{"compound": "MgTi3S6", "space_group": "P-3m1", "method": "r2SCAN+rVV10", "electronic DOS at the Fermi energy [per eV per atom]": 0.29}
{"compound": "LaNi2RuGa4", "space_group": "R-3m", "method": "r2SCAN meta-GGA", "electronic DOS at the Fermi energy [per eV per atom]": 0.48}
{"compound": "Nb3W2Mo4", "space_group": "P-3m1", "method": "r2SCAN meta-GGA", "electronic DOS at the Fermi energy [per eV per atom]": 0.45}
{"compound": "LiHo4Ge4", "space_group": "Pnma", "method": "r2SCAN meta-GGA", "electronic DOS at the Fermi energy [per eV per atom]": 0.37}
{"compound": "SrPt5Ga3", "space_group": "Cmcm", "method": "r2SCAN meta-GGA", "electronic DOS at the Fermi energy [per eV per atom]": 0.34}
{"compound": "Ca2Mg3In5", "space_group": "Ibam", "method": "r2SCAN meta-GGA", "electronic DOS at the Fermi energy [per eV per atom]": 0.27}
{"compound": "Ti2Pt9Ge", "space_group": "P4/mmm", "method": "r2SCAN meta-GGA", "electronic DOS at the Fermi energy [per eV per atom]": 0.30}
{"compound": "Sc3Ru2Cu", "space_group": "Cmmm", "method": "r2SCAN meta-GGA", "electronic DOS at the Fermi energy [per eV per atom]": 0.41}
{"compound": "FePt4Au", "space_group": "P4/mmm", "method": "r2SCAN meta-GGA", "electronic DOS at the Fermi energy [per eV per atom]": 0.60}
{"compound": "Sr2MgPd3Zn4", "space_group": "P-4m2", "method": "r2SCAN meta-GGA", "electronic DOS at the Fermi energy [per eV per atom]": 0.43}
{"compound": "V2Mn3Si", "space_group": "Cmmm", "method": "r2SCAN meta-GGA", "electronic DOS at the Fermi energy [per eV per atom]": 0.33}
{"compound": "La2Rh4AuSn3", "space_group": "P-4m2", "method": "r2SCAN meta-GGA", "electronic DOS at the Fermi energy [per eV per atom]": 0.50}
{"compound": "CsAgPaTe4", "space_group": "P21/m", "method": "r2SCAN+rVV10", "electronic DOS at the Fermi energy [per eV per atom]": 0.19}
{"compound": "Cr4P3", "space_group": "Cmcm", "method": "r2SCAN meta-GGA", "electronic DOS at the Fermi energy [per eV per atom]": 0.51}
{"compound": "NbAlB4", "space_group": "Immm", "method": "r2SCAN meta-GGA", "electronic DOS at the Fermi energy [per eV per atom]": 0.17}
{"compound": "Sr2Pd3PtZn4", "space_group": "P-4m2", "method": "r2SCAN meta-GGA", "electronic DOS at the Fermi energy [per eV per atom]": 0.25}
{"compound": "Sc2TiRu5Si2", "space_group": "P4/mbm", "method": "r2SCAN meta-GGA", "electronic DOS at the Fermi energy [per eV per atom]": 0.73}
{"compound": "Ba2ScTeO6", "space_group": "Fm-3m", "method": "r2SCAN meta-GGA", "electronic DOS at the Fermi energy [per eV per atom]": 0.29}
{"compound": "SrTa2F11", "space_group": "Ibam", "method": "r2SCAN meta-GGA", "electronic DOS at the Fermi energy [per eV per atom]": 0.064}
{"compound": "Ag6UF12", "space_group": "R-3", "method": "r2SCAN meta-GGA", "electronic DOS at the Fermi energy [per eV per atom]": 0.36}
{"compound": "Nb2Ge", "space_group": "Pnma", "method": "r2SCAN meta-GGA", "electronic DOS at the Fermi energy [per eV per atom]": 0.37}
{"compound": "BaLaSe2", "space_group": "P63/mmc", "method": "r2SCAN+rVV10", "electronic DOS at the Fermi energy [per eV per atom]": 0.50}
{"compound": "MgTi4Te8", "space_group": "R-3m", "method": "r2SCAN+rVV10", "electronic DOS at the Fermi energy [per eV per atom]": 0.51}
{"compound": "Ag2Mg2AsO6", "space_group": "C2/m", "method": "r2SCAN meta-GGA", "electronic DOS at the Fermi energy [per eV per atom]": 0.23}